DFT results

When half-Heusler PtSbYb is calculated with r2SCAN, the unit-cell volume (Z = 4) is 283.3 Å³. We ran r²SCAN+rVV10 on PtSeS in R-3m and found that its unit-cell volume (hexagonal axes) is 366.7 Å³, its number of formula units Z is 6 and its volume per atom is 20.37 Å³. We ran r²SCAN+rVV10 on AgKO2 in Imma and found that its unit-cell volume (16 atoms) is 219.8 Å³. We ran optB86b-vdW on Ba6O5 in P4/mmm and found that its unit-cell volume (Z = 1) is 254.8 Å³. When FeO4Sb in I41md is calculated with PBEsol, the unit-cell volume is 264.2 Å³ and the number of formula units Z is 4. We ran r2SCAN on CuLa3S7Zr in P63 and found that its unit-cell volume (Z = 2) is 579.0 Å³. When Pb2HfTiO6 in I4/m is calculated with LDA+U, the unit-cell volume is 253.9 Å³ and the number of atoms in the cell is 20. We ran PBE on Ta2Ni in P6222 and found that its unit-cell volume is 283.7 Å³, its number of atoms in the cell is 18 and its volume per atom is 15.76 Å³. When Fe5La2Si4 in Fmmm is calculated with r2SCAN, the unit-cell volume is 735.7 Å³ and the number of formula units Z is 4. We ran PBEsol on MgSnN2 in P3m1 and found that its unit-cell volume (Z = 1) is 56.15 Å³. We ran r2SCAN on NbO5Ta in P-1 and found that its unit-cell volume is 168.3 Å³ and its number of atoms in the cell is 14. We ran r2SCAN on Sr3Zn3BiAs2H3 in R3 and found that its unit-cell volume (hexagonal axes) is 716.3 Å³, its number of atoms in the cell is 36 and its volume per atom is 19.90 Å³. We ran PBEsol on Ta6W in R-3 and found that its unit-cell volume (hexagonal axes) is 364.5 Å³ and its number of atoms in the cell is 21. We ran r2SCAN on Be2Co6Ga3Ti in Immm and found that its unit-cell volume (24 atoms) is 261.6 Å³. We ran PBEsol on ClKO2 in Cmcm and found that its unit-cell volume (16 atoms) is 284.0 Å³ and its volume per atom is 17.75 Å³. When In2O in P-3m1 is calculated with r²SCAN+rVV10, the unit-cell volume (3 atoms) is 59.10 Å³. We ran r2SCAN on FeGaNi2 in Fm-3m and found that its unit-cell volume (Z = 4) is 185.9 Å³. When VHg2Ga in P4/mmm is calculated with PBEsol, the unit-cell volume (Z = 1) is 69.05 Å³ and the volume per atom is 17.26 Å³. We ran r2SCAN on CaPdBi in Pnma and found that its unit-cell volume (Z = 4) is 290.4 Å³. When Bi2Cs3Rb3 in P3m1 is calculated with r²SCAN+rVV10, the unit-cell volume is 424.7 Å³ and the number of formula units Z is 1. When PtRh3Ru3 in P63/m is calculated with r2SCAN, the unit-cell volume is 194.0 Å³ and the number of atoms in the cell is 14. We ran PET-MAD-S 1.6 (machine-learned potential) on Au2CaSi2 in I4/mmm and found that its unit-cell volume is 189.7 Å³ and its number of atoms in the cell is 10. When BrSbSe2Zn4 in I-42m is calculated with r²SCANh, the unit-cell volume is 405.8 Å³ and the number of formula units Z is 2. We ran PET-OMAD-S (machine-learned potential) on GaMgN4ScSn in Pm and found that its unit-cell volume (8 atoms) is 106.7 Å³.